When (NO2)(SO3F) (space group R3m) is calculated with the Bethe-Salpeter equation for an X-ray absorption spectrum (on r²SCAN's bands), the σ_abs at the first N K-edge XAS peak (BSE) is 15.56 Mb.